When GaY4PS2 [#10] is calculated with r²SCAN, the energy above hull is 58 meV/atom, the cohesive energy is 5.36 eV/atom, the states at Fermi level is 0.20 per eV per atom, the unenhanced Sommerfeld coefficient is 3.84 mJ/(mol K²) and the density is 4.73 g/cm³. We ran r²SCAN on CaPd2In [Fm-3m] and found that its energy above hull is 46 meV/atom, its cohesive energy is 3.86 eV/atom, its states at Fermi level is 0.46 per eV per atom, its unenhanced Sommerfeld coefficient is 4.32 mJ/(mol K²) and its density is 8.03 g/cm³. We ran r²SCAN on AgSc2YN [#123] and found that its energy above hull is 70 meV/atom, its cohesive energy is 4.91 eV/atom, its states at Fermi level is 0.63 per eV per atom, its unenhanced Sommerfeld coefficient is 7.40 mJ/(mol K²) and its density is 5.31 g/cm³. We ran r²SCAN+U on Nb6Cr3O11 [#164] and found that its energy above hull is 90 meV/atom, its states at Fermi level is 0.22 per eV per atom, its unenhanced Sommerfeld coefficient is 10.4 mJ/(mol K²) and its density is 6.13 g/cm³. When Ni15Mn2Sr2 [#166] is calculated with r²SCAN, the energy above hull is 58 meV/atom, the cohesive energy is 4.24 eV/atom, the states at Fermi level is 0.94 per eV per atom, the unenhanced Sommerfeld coefficient is 42.0 mJ/(mol K²) and the density is 7.73 g/cm³. We ran r²SCAN on CuAl2Se4 [P-42m] and found that its energy above hull is 43 meV/atom, its cohesive energy is 3.77 eV/atom, its states at Fermi level is 0.60 per eV per atom, its unenhanced Sommerfeld coefficient is 9.94 mJ/(mol K²) and its density is 4.40 g/cm³. When LaAg2Sn2 [P21/m] is calculated with r²SCAN, the energy above hull is 25 meV/atom, the cohesive energy is 3.69 eV/atom, the states at Fermi level is 0.41 per eV per atom, the unenhanced Sommerfeld coefficient is 4.85 mJ/(mol K²), the density is 7.97 g/cm³ and the formation energy with spin-orbit coupling is -0.451 eV/atom. When YMg2Ni2 [I4/mmm] is calculated with r²SCAN, the energy above hull is 84 meV/atom, the cohesive energy is 3.54 eV/atom, the states at Fermi level is 0.62 per eV per atom, the unenhanced Sommerfeld coefficient is 7.30 mJ/(mol K²) and the density is 4.64 g/cm³. When La2Pd12Sb7 [P-3] is calculated with r²SCAN, the energy above hull is 5 meV/atom, the cohesive energy is 4.26 eV/atom, the states at Fermi level is 0.33 per eV per atom, the unenhanced Sommerfeld coefficient is 16.4 mJ/(mol K²), the density is 9.57 g/cm³ and the formation energy with spin-orbit coupling is -0.683 eV/atom. We ran r²SCAN on WFe2B4 [Immm] and found that its energy above hull is 56 meV/atom, its cohesive energy is 6.26 eV/atom, its states at Fermi level is 0.30 per eV per atom, its unenhanced Sommerfeld coefficient is 5.04 mJ/(mol K²), its density is 9.61 g/cm³ and its formation energy with spin-orbit coupling is -0.242 eV/atom. We ran r²SCAN on Sc3IrCu2Al3 [P-62m] and found that its energy above hull is 56 meV/atom, its cohesive energy is 4.84 eV/atom, its states at Fermi level is 0.77 per eV per atom, its unenhanced Sommerfeld coefficient is 16.38 mJ/(mol K²), its density is 5.82 g/cm³ and its formation energy with spin-orbit coupling is -0.642 eV/atom. When L12 Co3V is calculated with r²SCAN, the energy above hull is 42 meV/atom, the cohesive energy is 4.75 eV/atom, the states at Fermi level is 0.66 per eV per atom, the unenhanced Sommerfeld coefficient is 6.20 mJ/(mol K²) and the density is 8.73 g/cm³. When NbTa3C4 [#65] is calculated with r²SCAN, the energy above hull is 9 meV/atom, the cohesive energy is 8.27 eV/atom, the states at Fermi level is 0.31 per eV per atom, the unenhanced Sommerfeld coefficient is 5.76 mJ/(mol K²), the density is 12.74 g/cm³ and the formation energy with spin-orbit coupling is -0.672 eV/atom. When Sn4PtNi3La2 [#115] is calculated with r²SCAN, the energy above hull is 18 meV/atom, the cohesive energy is 4.72 eV/atom, the states at Fermi level is 0.61 per eV per atom, the unenhanced Sommerfeld coefficient is 14.4 mJ/(mol K²), the density is 8.93 g/cm³ and the formation energy with spin-orbit coupling is -0.663 eV/atom. We ran r²SCAN on Al3Pt4MnY2 [#115] and found that its energy above hull is 32 meV/atom, its cohesive energy is 5.61 eV/atom, its states at Fermi level is 0.54 per eV per atom, its unenhanced Sommerfeld coefficient is 12.8 mJ/(mol K²), its density is 9.95 g/cm³ and its formation energy with spin-orbit coupling is -1.102 eV/atom. When Ga5Pt4Y2 [#69] is calculated with r²SCAN, the energy above hull is 73 meV/atom, the cohesive energy is 5.03 eV/atom, the states at Fermi level is 0.25 per eV per atom, the unenhanced Sommerfeld coefficient is 6.4 mJ/(mol K²), the density is 10.85 g/cm³ and the formation energy with spin-orbit coupling is -0.899 eV/atom. When Ga5Cu3Ca [#63] is calculated with r²SCAN, the energy above hull is 89 meV/atom, the cohesive energy is 3.31 eV/atom, the states at Fermi level is 0.28 per eV per atom, the unenhanced Sommerfeld coefficient is 5.85 mJ/(mol K²) and the density is 6.26 g/cm³. When RuScLa [#129] is calculated with r²SCAN, the energy above hull is 48 meV/atom, the cohesive energy is 5.14 eV/atom, the states at Fermi level is 0.68 per eV per atom, the unenhanced Sommerfeld coefficient is 4.83 mJ/(mol K²) and the density is 6.73 g/cm³. We ran r²SCAN on Pt12CrMg3 [#123] and found that its energy above hull is 0.0 meV/atom, its cohesive energy is 5.36 eV/atom, its states at Fermi level is 0.89 per eV per atom, its unenhanced Sommerfeld coefficient is 33.6 mJ/(mol K²), its density is 16.98 g/cm³ and its formation energy with spin-orbit coupling is -0.529 eV/atom. We ran r²SCAN on AlIr4Ti3 [#51] and found that its energy above hull is 69 meV/atom, its cohesive energy is 6.72 eV/atom, its states at Fermi level is 0.73 per eV per atom, its unenhanced Sommerfeld coefficient is 13.84 mJ/(mol K²), its density is 13.34 g/cm³ and its formation energy with spin-orbit coupling is -0.937 eV/atom. When Tm2Au2In [P4/mbm] is calculated with r²SCAN (remark: 4f levels left out), the energy above hull is 0.0 meV/atom, the states at Fermi level is 0.50 per eV per atom, the unenhanced Sommerfeld coefficient is 5.95 mJ/(mol K²), the density is 12.58 g/cm³ and the formation energy with spin-orbit coupling is -0.941 eV/atom. We ran r²SCAN on Sc4SiCSb [#63] and found that its energy above hull is 27 meV/atom, its cohesive energy is 5.29 eV/atom, its states at Fermi level is 0.69 per eV per atom, its unenhanced Sommerfeld coefficient is 11.34 mJ/(mol K²), its density is 4.08 g/cm³ and its formation energy with spin-orbit coupling is -0.873 eV/atom. We ran r²SCAN on ZnNi2CoN [#123] and found that its energy above hull is 0.0 meV/atom, its cohesive energy is 4.20 eV/atom, its states at Fermi level is 0.35 per eV per atom, its unenhanced Sommerfeld coefficient is 4.15 mJ/(mol K²) and its density is 8.19 g/cm³. When Mn4Cu3YbO12 [#204] is calculated with r²SCAN+U, the energy above hull is 13 meV/atom, the states at Fermi level is 0.35 per eV per atom, the unenhanced Sommerfeld coefficient is 16.4 mJ/(mol K²), the density is 6.79 g/cm³ and the formation energy with spin-orbit coupling is -1.803 eV/atom.